First-principles data

crystal & symmetry & system & experiment & theory & remark & result \\
\hline
MgAu$_{2}$SnTe$_{4}$ & I-4 & - & - & DFT-PBEsol & - & lowest zone-center optical phonon frequency (negative if imaginary) 19.59 1/cm; orientation-averaged phonon thermal conductivity at room temperature 0.357 W/(m K); κ$_{L}$ perpendicular to c at room temperature 0.369 W/(m K); lattice thermal conductivity κ$_{L}$ along c at room temperature 0.334 W/(m K); average lattice thermal conductivity of the isotopically pure crystal at room temperature 0.357 W/(m K) \\
Cu$_{4}$MgO$_{3}$ & C2/c & - & - & DFT-r2SCAN & - & mass density 5.54 g/cm³; energy above the lowest-energy combination of other phases 113 meV per atom; cohesion energy 4.24 eV atom⁻¹ \\
Tl$_{3}$InPu$_{2}$Te$_{6}$ & C2/m & - & - & r2SCAN+rVV10 & - & energy above hull (E$_{hull}$) 54 meV per atom; cohesion energy 3.48 eV atom⁻¹; mass density 7.92 g/cm³; ΔH$_{f}$ (incl. SOC) -0.751 eV atom⁻¹ \\
MgCr$_{3}$(SO$_{4}$)$_{3}$(SeO$_{4}$)$_{3}$ & P1 & - & - & r2SCAN+U shifted to the HSE06 gap & - & computed E$_{onset}$ − E$_{g}$ 0.04 eV; direct-transition absorption onset at α = 10 × 10⁴ cm⁻¹ 1.50 eV; absorption coefficient at 589 nm from direct transitions 3.3 per μm; photovoltaic efficiency limit of a 0.5 μm film from direct optical transitions 30.0 % \\
GdAlO3 perovskite & Pnma & - & shear modulus 120 GPa (perovskite, isotropic aggregate value) & AM05 & - & polycrystalline shear modulus G 114 GPa; isotropic Young's modulus 287 GPa; isotropic transverse contraction ratio 0.254; second-order elastic constant C$_{11}$ 288 GPa; second-order elastic constant C$_{12}$ 122 GPa; second-order elastic constant C$_{13}$ 122 GPa \\
orthorhombic BaNi$_{2}$P$_{4}$ & - & electrons as charge carriers & - & r2SCAN with spin–orbit coupling & The undoped crystal's own electrons and holes change the coefficient by 10 μV/K or more up to 10²¹ per cm³ at 300 K, up to 10²¹ at 600 K and up to 10²¹ at 900 K, and the second set's often at heavier doping and lower temperature too. Those values, of which some even have their sign reversed, hang on the overlap, and on giving electrons and holes the same relaxation time. r2SCAN can close a real gap. HSE06 gives these bands no gap & S (900 K, doping 1e+18 cm⁻³) 16 μV K⁻¹; S (900 K, doping 1e+19 cm⁻³) 16 μV K⁻¹; S (900 K, doping 1e+20 cm⁻³) 16 μV K⁻¹; S (900 K, doping 1e+21 cm⁻³) 15 μV K⁻¹ \\
HfZrBiSb & P-6m2 & - & - & r2SCAN+rVV10 & - & bandgap calculated with spin–orbit coupling (SOC) 0.00 eV \\
LiLa$_{2}$O$_{3}$ & Immm & - & - & isotropic Eliashberg theory in PBEsol & - & superconducting critical temperature T$_{c}$ from the isotropic Eliashberg equations 0.4 K \\
MgCd$_{4}$Te$_{5}$ & R3m & $\mathrm{F_{Te}}$, 3a site (0, 0, 0.35), most favorable growth conditions for the defect & - & r2SCAN+rVV10 with HSE06 band edges & - & formation energy (charge +1, Fermi level at VBM) 0.94 eV; formation energy (charge 0, Fermi level at VBM) 2.59 eV; formation energy (charge -1, Fermi level at VBM) 3.53 eV \\
Na$_{2}$CuF$_{6}$ & P2$_{1}$/c & - & - & DFT-r2SCAN & - & electron mass 7° off the ab-plane normal 33 m_e \\
LaRu$_{2}$/ZnO(10-10) contact & - & - & - & DFT-r2SCAN & - & interfacial energy per unit area (γ$_{int}$) -2.83 J/m2 \\
Hg$_{2}$CdTe$_{2}$Se & Cmc2$_{1}$ & - & - & HSE06 with spin–orbit coupling & - & S$_{a}$ (undoped, 300 K) -346 μV K⁻¹; S$_{a}$ (undoped, 600 K) -190 μV K⁻¹; S$_{a}$ (undoped, 900 K) -143 μV K⁻¹; thermopower S (undoped, b direction, 300 K) -354 μV K⁻¹; thermopower S (undoped, b direction, 600 K) -189 μV K⁻¹; thermopower S (undoped, b direction, 900 K) -140 μV K⁻¹ \\
Y$_{3}$CuSi$_{3}$ & C2/m & - & - & DFT-r2SCAN & - & Cu–Si nearest-neighbor distance 2.45 Å; d$_{NN}$(Si–Si) 2.48 Å; Y–Si nearest-neighbor distance 2.92 Å \\
BaInBrCl$_{2}$ & P2$_{1}$/m & - & - & r2SCAN+rVV10 & - & energy above hull (E$_{hull}$) 109 meV per atom; cohesion energy 3.80 eV atom⁻¹; mass density 4.01 g/cm³ \\
YRh$_{7}$ & Fm-3m & - & - & DFT-r2SCAN & - & cell length a 7.800 Å \\
terbium calcium oxyborate & Cm & - & - & DFT-r2SCAN & - & mean atomic volume 12.4 Å³/atom \\
Cs$_{2}$KTiBr$_{6}$ & Immm & - & - & r2SCAN+U+rVV10 shifted to the HSE06 gap & - & n (E ∥ a, λ = 589 nm) 1.83; refractive index n$_{b}$ at 589 nm 1.82; refractive index along the c axis at 589 nm 1.81 \\
Sr$_{5}$Ag & P4/mmm & +2% (100) biaxial strain, out-of-plane dimension fixed & - & DFT-r2SCAN & doubtful & E$_{strained}$ − E$_{unstrained}$ 4.863 meV per atom \\
KSrHgBi & F-43m & - & - & r2SCAN+rVV10 & - & average QTAIM charge of K 0.71 e; average QTAIM charge of Sr 1.38 e; average QTAIM charge of Hg -0.54 e; average QTAIM charge of Bi -1.56 e \\
Nd$_{3}$Cu$_{3}$Sb$_{4}$ & R3m & - & - & r2SCAN+rVV10 & - & mean atomic volume 25.7 Å³/atom \\
RbCa(NH$_{2}$)$_{3}$ & C2/c & - & - & DFT-r2SCAN & - & rate of change of the band gap with pressure 189 meV/GPa; computed band gap volume deformation potential -2.59 eV; computed hydrostatic deformation potential of the lowest direct gap (dE/d ln V) -2.87 eV; incompressibility K 13.7 GPa \\
rhombohedral cesium germanium trichloride & R3m & - & - & DFT-HSE06 & - & computed VBM–CBM gap 2.43 eV \\
Fe$_{2}$CoB$_{2}$ & Immm & - & - & DFT-r2SCAN & - & unscreened Drude plasma energy 5.19 eV; lowest of the three principal unscreened plasma energies 4.48 eV; ħω of the lowest plasmon 23.45 eV; −ε$_{1}$/ε$_{2}$ at 633 nm 0.11; α$_{s}$ (opaque sample) 40 %; visible transmittance T$_{vis}$ at a film thickness of 10 nm 23 % \\
GaAs$_{0.0625}$Sb$_{0.9375}$/InAs heterostructure, coherently strained to (001)-oriented GaAs$_{0.0625}$Sb$_{0.9375}$ & - & - & - & HSE06 with spin–orbit coupling & - & conduction band lineup (second layer measured from the first layer) -0.808 eV; valence band lineup (first layer measured from the second layer) 0.550 eV; computed bandgap of the first layer 0.561 eV; computed bandgap of the second layer 0.303 eV \\